| crystal | space group | theory | result |
|---|---|---|---|
| Cu2Pt | I4_1/amd | r²SCAN | modulus of rigidity (G) 60.8 GPa; Young's modulus of elasticity 165 GPa; Poisson ratio (ν) 0.36; density 13.9 g cm⁻³; bulk modulus B 198 GPa; universal elastic anisotropy index 1.9 |
| CuPd3Ca4 | Pmm2 | r²SCAN | modulus of rigidity (G) 22.5 GPa; Young's modulus of elasticity 58.6 GPa; Poisson ratio (ν) 0.30; density 4.83 g cm⁻³; bulk modulus B 49.2 GPa; universal elastic anisotropy index 0.47 |
| La3PN | P21/m | r2SCAN+rVV10 | modulus of rigidity (G) 21.1 GPa; Young's modulus of elasticity 53.8 GPa; Poisson ratio (ν) 0.28; density 5.08 g cm⁻³; bulk modulus B 38.9 GPa; universal elastic anisotropy index 0.59 |
| Pd12BaSi6 | R-3m | r²SCAN | modulus of rigidity (G) 40.9 GPa; Young's modulus of elasticity 110 GPa; Poisson ratio (ν) 0.34; density 8.43 g cm⁻³; bulk modulus B 115 GPa; universal elastic anisotropy index 0.27 |
| AlInPd5 | P4/mmm | r²SCAN | modulus of rigidity (G) 44.3 GPa; Young's modulus of elasticity 121 GPa; Poisson ratio (ν) 0.37; density 9.95 g cm⁻³; bulk modulus B 150 GPa; universal elastic anisotropy index 0.60 |
| TiYAsO | P4/nmm | r²SCAN | modulus of rigidity (G) 47.1 GPa; Young's modulus of elasticity 121 GPa; Poisson ratio (ν) 0.29; density 5.42 g cm⁻³; bulk modulus B 92.9 GPa; universal elastic anisotropy index 0.28 |
| Fe8Si | C2/m | r²SCAN | modulus of rigidity (G) 80 GPa; Young's modulus of elasticity 210 GPa |
| Co2MgLaGe2 | P4mm | r²SCAN | modulus of rigidity (G) 39.5 GPa; Young's modulus of elasticity 101 GPa; Poisson ratio (ν) 0.28; density 6.36 g cm⁻³; bulk modulus B 77.3 GPa; universal elastic anisotropy index 0.64 |
| WCo7 | P-6m2 | r²SCAN | modulus of rigidity (G) 95 GPa |
| NiY3Te | C2/m | r²SCAN | modulus of rigidity (G) 30 GPa; Young's modulus of elasticity 76 GPa |
| Ni4MnZr | F-43m | r²SCAN | modulus of rigidity (G) 90.0 GPa; Young's modulus of elasticity 232 GPa; Poisson ratio (ν) 0.29; density 8.24 g cm⁻³; bulk modulus B 182 GPa; universal elastic anisotropy index 0.10 |
| AlRb2F5 | P4/mmm | r²SCAN | modulus of rigidity (G) 18.2 GPa; Young's modulus of elasticity 45.4 GPa; Poisson ratio (ν) 0.25; density 3.37 g cm⁻³; bulk modulus B 27.8 GPa; universal elastic anisotropy index 1.2 |